DFT results

crystal	symmetry	case	functional	isomer shift against InSb (Sb) [mm/s]	quadrupole coupling (Sb) [mm/s]	field gradient Vzz (Sb) [×10²¹ V/m²]	field gradient's asymmetry (Sb)
trigonal Au2EuSrSb2	No. 164	121Sb nuclear gamma resonance (NGR) spectrum	r2SCAN+rVV10	1.46	9.92	-22.6	0.00
orthorhombic RhNiMg2Sb2	No. 72	121Sb nuclear gamma resonance (NGR) spectrum	r²SCAN	1.45	6.36	-14.5	0.15
tetragonal Pt2Pd9Sb	No. 123	121Sb nuclear gamma resonance (NGR) spectrum	r²SCAN	1.36	1.46	-3.33	0.00
KSbH2Br8	P-1	121Sb Mössbauer spectrum	r2SCAN+rVV10	2.54	-0.85	1.95	0.55
triclinic FrSbBrF3	No. 2	121Sb nuclear gamma resonance (NGR) spectrum	r²SCAN	-5.54	13.92	-31.8	0.17
monoclinic CaSbO2I	No. 11	121Sb nuclear gamma resonance (NGR) spectrum	r²SCAN	-4.92	14.26	-32.5	0.60
orthorhombic Li3SbS3	No. 33	121Sb nuclear gamma resonance (NGR) spectrum	r²SCAN	-3.70	11.23	-25.6	0.11
monoclinic Bi3Ba2Sb2	No. 12	121Sb nuclear gamma resonance (NGR) spectrum	r2SCAN+rVV10	-1.66	10.36	-23.6	0.88
Zr6AuSb2	P-62m	121Sb Mössbauer spectrum	r²SCAN	2.18	-1.48	3.38	0.00
monoclinic BiSb	No. 10	121Sb nuclear gamma resonance (NGR) spectrum	r2SCAN+rVV10	-2.30	3.11	-7.10	0.82
orthorhombic CsSbSO4F2	No. 33	121Sb nuclear gamma resonance (NGR) spectrum	r²SCAN	-6.31	16.73	-38.2	0.24
monoclinic BiLa4Sb2N2	No. 12	121Sb nuclear gamma resonance (NGR) spectrum	r2SCAN+rVV10	0.23	7.86	-17.9	0.49
Rb5SbO5	C2/c	121Sb Mössbauer spectrum	r²SCAN	6.58	1.47	-3.36	0.65
cubic Au3Ho3Sb4	No. 220	121Sb nuclear gamma resonance (NGR) spectrum	r²SCAN	0.48	9.66	-22.0	0.00
tetragonal Ni9TiSb2	No. 123	121Sb nuclear gamma resonance (NGR) spectrum	r²SCAN	3.11	-1.11	2.54	0.00
tetragonal Ca2Ba2SbAsO	No. 107	121Sb nuclear gamma resonance (NGR) spectrum	r2SCAN+rVV10	1.58	-1.12	2.56	0.00